LiYS2 (P-3m1) by r²SCAN => calculated band gap 2.37 eV